First-principles data

LaScMoO6 in P312, holes / r2SCAN + SOC / (PF/τ)_max (300 K): 17 ×10¹⁰ W/(m K² s) / (PF/τ)_max (600 K): 25 ×10¹⁰ W/(m K² s) / (PF/τ)_max (900 K): 29 ×10¹⁰ W/(m K² s)
defect chalcopyrite zinc thiogallate in I-4, no. 82 / r2SCAN+rVV10 / magnetic moment per atom: 0.00 μB/atom
(10-11) Zr6ON surface in R32, no. 155, terminated by half a plane of Zr, with N, Zr and Zr beneath / r2SCAN / E_vac − EF: 3.17 eV
CrTeI in F-43m, no. 216 / r2SCAN+rVV10 / highest magnetic moment on any atom: 3.25 μB / μ0M: 0.00 T / E(lowest non-FM order) − E(FM): -12 meV per magnetic atom
Zr2As in P-62m, no. 189 / r2SCAN / optical dielectric constant (real part, 633 nm): -8.1 / dielectric loss factor ε″ at 633 nm wavelength: 27
ScAlSi in Cmcm, no. 63 / r2SCAN / CIE L*: 79 / a* value: -1 / CIELAB yellow-blue coordinate b*: 3 / C*: 4
BaSi7P10 in P1, no. 1, temp. 600 K / r2SCAN / phonon thermal conductivity along the a axis: 2.5 W/m·K / lattice thermal conductivity along the b axis: 2.2 W/m·K / LTC along the c-axis: 2.2 W/m·K
CoScF5 in C2/c / r2SCAN+U / antiferromagnetic-to-paramagnetic transition temperature: 3.3 K / mean-field estimate of the ordering temperature: 6.8 K / Curie–Weiss θ: -6.5 K / magnon bandwidth: 1.2 meV / highest magnon speed: 0.67 km/s / minimum spin-wave velocity: 0.09 km/s
K8Bi2Te in Immm, no. 71 / r2SCAN+rVV10 / per-atom electron population of the occupied Te(5s) states: 1.8 / occupied Te 5s band center relative to the valence band maximum: -10.43 eV / per-atom electron population of the occupied Te(5p) states: 5.3 / occupied Te 5p band center relative to the valence band maximum: -2.09 eV
Hf2MnPd in Fm-3m / r2SCAN / ħω_p (intraband, unscreened): 4.56 eV / lowest volume plasmon energy Ep: 13.35 eV / quasi-static Q_LSPR (−ε1/ε2) at 633 nm: 0.13 / percentage of solar radiation absorbed by an opaque slab: 41 % / luminous transmittance of a 10 nm thick film: 24 % / average interband contribution to Im(ε) in the 800–2500 nm range: 36
Fe3Rh2Ir3 in Pmmm / r2SCAN / μ0M: 0.35 T / spin polarization P at the Fermi energy: -10 %
pseudobrookite-type Sc2TiO5 / r2SCAN / density ρ: 3.62 g/cc / crystal binding energy relative to isolated atoms: 7.02 eV per atom
TcGa2Al in P4_2/mnm, no. 136 / r2SCAN / E_f: -0.19 eV per atom
La3PdGa3Si2 in P-62m / r2SCAN / bulk modulus K: 79 GPa
C16H6S6 in P2_1/c, no. 14 / r2SCAN+rVV10 / average Bader volume of C: 10.6 Å3 / average Bader volume of H: 6.4 Å3 / average Bader volume of S: 24.4 Å3
Nb2FePtSn2 in I-42d, no. 122, ε_biax = +1.5% in the (100) plane / HSE06 / calculated band-gap energy: 1.07 eV
(01-12) CoPtF6 surface in R-3, no. 148, F-terminated, with 2 F beneath, from the bulk band edges / HSE06 / conduction band minimum below the vacuum level: 5.67 eV
CdBrCl in R3m, no. 160 / HSE06+D3 / magnetic moment per atom: 0.00 μB/atom
Rh6CuIn5 in Cmmm, no. 65 / r2SCAN / optical dielectric constant (real part, 633 nm): -0.57 / dielectric loss factor ε″ at 633 nm wavelength: 21
Ca3Al in Pm-3m / LDA / lowest optical phonon frequency at Γ (imaginary shown as negative): 112.3 1/cm
CsLi2Cu2Br6 in C2/m, no. 12 / r2SCAN+U+rVV10 / quadrupole asymmetry parameter for copper: 0.88 / magnitude of the Cu quadrupole coupling constant: 46.5 MHz / max. NQR freq. (Cu): 26.1 MHz
SrGaAl in P-6m2, no. 187 / r2SCAN / width of the hyperbolic frequency range: 0.00 eV / average interband contribution to Im(ε) in the 800–2500 nm range: 18
ZnCo2O4 in Fd-3m / r2SCAN+U / magnetic moment per atom: 0.00 μB/atom
C12H16N2 in P2_1/c, no. 14 / r2SCAN+rVV10 / hole effective mass at 2 degrees from the direction perpendicular to the bc plane: 2.1 m0 / hole effective mass along b: 3.1 m0 / hole mass 2° off the c-axis: 17 m0
Sr2ScO4 in I4/mmm, no. 139 / r2SCAN / ε2 at 0.5 eV excluding the intraband (Drude) term: 8.5 / ε2 at 0.75 eV excluding the intraband (Drude) term: 7.4 / ε2 at 1 eV excluding the intraband (Drude) term: 5.6 / ε2 at 1.25 eV excluding the intraband (Drude) term: 3.0 / ε2 at 1.5 eV excluding the intraband (Drude) term: 1.4 / ε2 at 2 eV excluding the intraband (Drude) term: 0.34
CaMg2Rh2 in P4/mbm / r2SCAN / bulk modulus K: 85 GPa
Sc3Fe2RhGe3 in Amm2, no. 38 / r2SCAN / plasma frequency: 2.41 eV / square root of the mean-square Fermi velocity: 3.02 ×10⁵ m/s / interconnect figure of merit ρλ: 26.6 ×10⁻¹⁶ Ω m² / smallest principal plasma frequency: 0.64 eV / highest plasma frequency ωp in any direction: 3.88 eV / ρλ product along the best axis: 10.6 ×10⁻¹⁶ Ω m²
Cs3TcF7 in P4/mbm, no. 127 / r2SCAN / Curie–Weiss θ: 0.41 K
TlFeTeO6 in P-31c / HSE06 / maximum magnitude of the atomic-sphere moment μ(Fe): 4.05 μB
Mn23B6 in Fm-3m, no. 225 / r2SCAN / average Bader volume of Mn: 11.6 Å3 / average Bader volume of B: 10.0 Å3
(101) Rb5GeP3 surface in Pnma, no. 62, RbP-terminated, with 2 Rb beneath / r2SCAN+rVV10 / E_surf: 0.35 J/m^2
triclinic rubidium niobate / r2SCAN / me*: 7.80 m0